DFT results

Formula & Space group & Case & Method & Remark & Result \\
\hline
Ca3TaF11 & P-1 & - & DFT-HSE06 & - & calculated direct band gap 7.10 eV \\
Zr$_{4}$Tl$_{2}$Te$_{5}$(0001) surface & P6$_{3}$/mmc, #194 & - & r2SCAN+rVV10 & - & γ$_{surf}$ 0.27 J m-2 \\
TiNb2 & I4/mmm & - & HSEsol & - & electronic DOS in a window of about ±0.2 eV centered on the Fermi energy 1.467 states/eV per atom; mean Fermi speed 3.815 10⁵ m/s \\
Ti$_{4}$Lu$_{2}$O$_{11}$ & C2/c, #15 & Cl incorporated on the O sublattice, site (0.22, 0.15, 0.79), multiplicity 8, Wyckoff letter f & r2SCAN with HSE06 band edges & further charges may be stable & number of unpaired electrons (q = +1) 0.00; number of unpaired electrons (q = 0) 1 \\
MnScNS & P4/mmm, #123 & - & PET-OMat-S (machine-learned potential) & without LO-TO splitting & highest optical phonon frequency at Γ 385 cm^-1 \\
YFeC & Pnma & double counting: fixed, bands: pbesol, kelvin: 600 & PBEsol+DMFT at 600 K with a fixed double counting, paramagnetic & - & band gap of the paramagnetic state from DMFT 0.0 eV; DMFT mass enhancement 1.92; Sommerfeld coefficient γ per formula unit from DMFT 15.9 mJ/(mol K²); largest long-lived local moment of the paramagnet along a single axis from dynamical mean-field theory 0.70 μB; largest instantaneous local magnetic moment along one axis from DMFT 1.82 μB \\
In$_{5}$Cu$_{2}$Ti$_{4}$ & P2/m, #10 & - & DFT-r2SCAN & - & stiffness coefficient c$_{46}$ 2.5 GPa \\
BiCdFeO4 & Cmcm & - & r2SCAN+U & - & size of the spin moment per iron atom with spin-orbit interaction included 3.71 μB; size of the spin moment per oxygen atom with spin-orbit interaction included 0.14 μB \\
Ba$_{5}$P$_{2}$O$_{2}$ & Fmmm, #69 & - & r2SCAN+rVV10 & - & number of electrons in occupied 5p states per Ba atom 5.9; Ba 5p-band center vs. VBM (occupied states) -12.84 eV; number of electrons in occupied 3p states per P atom 4.8; P 3p-band center vs. VBM (occupied states) -0.80 eV; number of electrons in occupied 2p states per O atom 5.3; O 2p-band center vs. VBM (occupied states) -2.62 eV \\
AuPd$_{2}$Pt & P4/mmm, #123 & - & HSEsol & without LO-TO splitting & highest optical phonon frequency at Γ 213 cm^-1 \\
GaCdInF$_{6}$ & P312, #149 & - & DFT-HSE06 & - & calculated maximum bandgap in the neighbourhood of the Fermi energy 4.041 eV; calculated energy gap between occupied and unoccupied states 4.041 eV \\
ZrHfSi$_{2}$O$_{8}$ & I$\bar{4}$, #82 & - & PET-OMat-S (machine-learned potential) & - & volume 10.0 Å³ per atom \\
W$_{5}$Ta & Cmmm, #65 & - & DFT-PBEsol & without LO-TO splitting & highest optical phonon frequency at Γ 219 cm^-1 \\
C$_{2}$H$_{8}$Cl$_{2}$N$_{4}$O$_{2}$Zn & P$\bar{1}$, #2 & - & r2SCAN+rVV10 & - & ΔE(VB1–VB2) 0.00 eV \\
Ca(V$_{0.75}$Al$_{0.25}$)$_{2}$O$_{4}$ & P2$_{1}$/c, #14 & statistically disordered mixed crystal & r2SCAN+U & - & enthalpy of formation -2.94 eV/atom \\
ordered Cd$_{0.5}$Zn$_{0.5}$P$_{2}$ & Pc, #7 & - & DFT-r2SCAN & - & enthalpy of formation -0.25 eV/atom \\